Calculated properties

crystal, symmetry, method, remark, result
monoclinic SnCd2Li4GeO8, Pm, r2SCAN, -, volume of the unit cell 194.6 Å³; number of formula units Z 1; volume per atom 12.16 Å³
monoclinic ordered Ta0.5Nb0.5V5, C2/m, r2SCAN, -, cell volume V (24 atoms) 338.0 Å³; volume per atom 14.08 Å³
Cu2ZrS3, P21/m, r2SCAN+rVV10, -, volume of the conventional unit cell 230.0 Å³; number of atoms in the cell 12
monoclinic RbC2O2, C2/m, PBEsol, -, cell volume V 334.1 Å³; number of atoms in the cell 20
trigonal Al4Sc6B9, P3m1, r2SCAN, -, unit-cell volume 933.3 Å³; number of formula units Z 4; volume per atom 12.28 Å³
orthorhombic NiTaP, Pnma, PET-OMat-S (machine-learned potential), -, cell volume 155.8 Å³; number of atoms in the cell 12; volume per atom 12.99 Å³
cubic Hg2Mg2SF6, Fd-3m, r2SCAN, -, conventional cell volume (88 atoms) 1228 Å³; volume per atom 13.95 Å³
rhombohedral Ag3Rb3Sb2, R-3m, r2SCAN, -, unit cell volume (hexagonal axes) 815.6 Å³; number of atoms in the cell 24
cubic Ga2In6PtO8, Fm-3m, r2SCAN, -, cell volume (Z = 4) 1009 Å³
trigonal BiPtBaO6, P312, r2SCAN, -, volume of the unit cell 148.4 Å³; number of formula units Z 1
hexagonal Ga2V, P6/mmm, PBEsol, -, unit-cell volume (Z = 1) 42.37 Å³
cubic Cd4As2I3, Pa-3, optB88-vdW, -, cell volume V 2286 Å³; number of formula units Z 8
monoclinic GaTlSeTe, C2, PBE, -, cell volume V 500.1 Å³; number of formula units Z 4; volume per atom 31.26 Å³
tetragonal Mg5Ca2Si3, P4mm, WC, -, unit cell volume (10 atoms) 223.4 Å³; volume per atom 22.34 Å³
triclinic K5As4, P1, r2SCAN+rVV10, -, conventional cell volume (27 atoms) 940.7 Å³
orthorhombic In2Cu2AgNi3, Pmm2, PBE, -, volume of the unit cell 115.6 Å³; number of atoms in the cell 8; volume per atom 14.45 Å³
scheelite-type sodium bismuth double tungstate, I-4, HSE06+D3, -, unit cell volume (24 atoms) 308.9 Å³; volume per atom 12.87 Å³
orthorhombic Fe2Se5, Cmm2, r2SCAN, -, unit cell volume 393.0 Å³; number of formula units Z 2
trigonal CoMoP2, P-3m1, MACE-MPA-0 (machine-learned potential), -, volume of the unit cell (4 atoms) 51.65 Å³; volume per atom 12.91 Å³
wolframite indium orthoniobate, -, r2SCAN, -, unit cell volume 145.1 Å³; number of formula units Z 2
orthorhombic Eu3Sb4S9, Pnma, RPBE, it relaxed far from the starting structure, unit cell volume (Z = 4) 1730 Å³
cubic NbBiBa2O6, Fm-3m, r2SCAN, -, conventional cell volume (40 atoms) 637.2 Å³
trigonal Bi2TiZn, P3m1, PBE, -, volume of the unit cell (Z = 1) 123.1 Å³
hexagonal AlYIn, P-62m, PBEsol, -, cell volume V 204.5 Å³; number of formula units Z 3
hexagonal In2ScP2Sb, P-6m2, LDA, -, unit cell volume (6 atoms) 167.0 Å³
wurtzite GaAs, P63mc, r2SCAN, -, volume of the conventional unit cell 90.99 Å³; number of formula units Z 2; volume per atom 22.75 Å³
tetragonal WV2O6, P42/mnm, r2SCAN, -, cell volume 189.4 Å³; number of atoms in the cell 18
rhombohedral Mn5Cr4Mo2, R-3m, PBEsol, -, volume of the conventional unit cell (hexagonal axes) 384.1 Å³; number of atoms in the cell 33
orthorhombic antimony(III) sulfide, Pnma, LDA, -, volume of the unit cell 459.9 Å³; number of formula units Z 4; volume per atom 22.99 Å³
VTi3C4, I4/mmm, mBEEF, -, unit cell volume (Z = 2) 155.6 Å³
NbV, Cmmm, PBE, -, volume of the conventional unit cell 63.58 Å³; number of atoms in the cell 4; volume per atom 15.90 Å³
ordered Hf0.5Zr0.5O2, R-3m, SevenNet-l3i5 (machine-learned potential), -, volume of the conventional unit cell (hexagonal axes) 200.5 Å³; number of atoms in the cell 18